Computed values

crystal	space group	theory	result
disodium hexachloropalladate (Na₂PdCl₆)	R-3, no. 148	vdW-DF-cx	volume of the unit cell (hexagonal axes, Z = 3) 620.1 Å³
Cu₄SI₂	C2, no. 5	r2SCAN+D4	conventional cell volume 304.9 Å³; number of atoms in the cell 14
BaAg₃Ga₂ intermetallic	C2/m, no. 12	r2SCAN meta-GGA	unit cell volume 545.3 Å³; number of atoms in the cell 24
PtCd₃ intermetallic	I4/mmm, no. 139	r2SCAN meta-GGA	volume of the unit cell 147.8 Å³; number of formula units Z 2
silver thioaluminate (AgAlS₂)	R-3m, no. 166	PET-OMat-S (machine-learned potential)	conventional cell volume (hexagonal axes, 12 atoms) 241.3 Å³
TiRhAl₅ intermetallic	P4/mmm, no. 123	SCAN	unit cell volume (7 atoms) 110.6 Å³
antiperovskite La₃PbC	-	SCAN	conventional cell volume 142.2 Å³; number of formula units Z 1; volume per atom 28.44 Å³
LiGaSTe	Cc, no. 9	PET-OMat-S (machine-learned potential)	unit cell volume (16 atoms) 403.2 Å³
Ag₄LaY intermetallic	F-43m, no. 216	DFT-LDA	unit-cell volume 494.9 Å³; number of formula units Z 4
Hf₃NiO (hafnium nickel oxide)	Cmcm, no. 63	r2SCAN meta-GGA	unit cell volume (Z = 4) 308.4 Å³
Na₂BaSrBi₂ intermetallic	P-4m2, no. 115	PBEsol+D3	cell volume V (6 atoms) 233.9 Å³
PdF2	Pbca	r2SCAN meta-GGA	unit-cell volume (Z = 8) 345.1 Å³
NaZnSnSb (sodium zinc tin antimonide)	P2₁2₁2₁, no. 19	r2SCAN meta-GGA	unit-cell volume 424.2 Å³; number of atoms in the cell 16
Li2MgCdAs2	P-4m2	DFT (PBEsol)	volume of the conventional unit cell 118.8 Å³; number of formula units Z 1; volume per atom 19.81 Å³
cobalt(II) pyroarsenate (Co₂As₂O₇)	P-31m, no. 162	r2SCAN+U	unit cell volume 149.1 Å³; number of formula units Z 1
MoTaCN	P3m1, no. 156	revPBE	volume of the unit cell (Z = 1) 42.56 Å³